* Sb(SeO3)F [P21/m]: r2SCAN+rVV10 shifted to the HSE06 gap onset of direct absorption at 1 per μm 4.98 eV, calculated onset above band gap 0.16 eV, onset of direct absorption at 10 per μm 5.14 eV, direct absorption at 589 nm 0.00 per μm, efficiency of an ideal solar cell 0.5 μm thick by direct absorption 0.0 %
* triclinic ordered Rb0.5K0.5CoCl4 [P-1]: r2SCAN+U+rVV10 distance to the next valence band of its spin 0.03 eV
* příbramite (CuSbSe2) [Pnma]: the study of doping limits (r2SCAN+rVV10, against HSE06's band edges) n-type doping limit below the conduction-band bottom 0.48 eV, p-type doping limit above the valence-band top -0.31 eV
* tetragonal HfRu3Ti2 [P4/mmm]: PET-OMAD-S (machine-learned potential) lowest optical phonon at the zone centre (negative if imaginary) 87.12 cm⁻¹
* tetragonal Mo4RhTa5 [P4/mmm]: DFT-r2SCAN elastic constant (C11) 391 GPa, elastic constant (C12) 187 GPa, elastic constant (C13) 157 GPa, elastic constant (C33) 410 GPa, elastic constant (C44) 62.0 GPa, elastic constant (C66) 70.8 GPa
* cubic Cl6NpRb2 [Fm-3m]: r2SCAN+rVV10 bulk over shear modulus 2.10, longitudinal sound speed 2.69 km/s, transverse sound speed 1.45 km/s, mean sound speed 1.62 km/s, Debye temperature 155 K, minimum lattice thermal conductivity 0.32 W/(m K)
* MgPd4In3 [I4/mmm]: DFT-r2SCAN formation energy -0.64 eV/atom
* triclinic CH8N4O4Te [P-1], -1% (100) biaxial strain: HSE06+D3(BJ) calculated band gap 4.49 eV
* B2 HgHo: DFT-r2SCAN nearest neighbours (Ho–Hg) 3.18 Å
* C15H15NO5 [P-1]: r2SCAN+rVV10 formation energy -0.32 eV/atom
* orthorhombic ordered Na0.5Li0.5CrSe2 [Imma]: DFT-r2SCAN volume 19.5 Å³/atom
* monoclinic Cl6K2MgSr [P2_1/c]: r2SCAN+rVV10 energy above hull 29 meV/atom, cohesive energy 3.81 eV/atom, density 2.46 g/cm³
* Sr3SnN [C2/m]: r2SCAN+rVV10 shifted to the HSE06 gap refractive index at long wavelengths 3.65, electronic permittivity 13.3, refractive index at 589 nm 3.21, birefringence at long wavelengths 0.541, birefringence at 589 nm 1.785, onset of direct absorption at 1 per μm 0.76 eV
* tetragonal ordered BaCu2Sn0.5Ge1.5 [P-4m2]: DFT-r2SCAN states at the Fermi level 0.45 per eV per atom
* orthorhombic Li2Lu3NaRh3Sb3 [Imm2]: DFT-r2SCAN hole mass (harmonic mean over directions) 0.213 m_e, shear modulus (Hill average) 53.19 GPa, Young's modulus (Hill average) 136.5 GPa, energy of mixing from LiLuRhSb and NaLuRhSb in the F-43m structure 4.938 meV/atom, Poisson's ratio (Hill average) 0.284, longitudinal speed of sound in a polycrystal 4.296 km/s
* orthorhombic NiO5RaY2 [Immm]: r2SCAN+U shifted to the HSE06 gap refractive index at 589 nm (along a) 2.06, refractive index at 589 nm (along b) 2.05, refractive index at 589 nm (along c) 2.09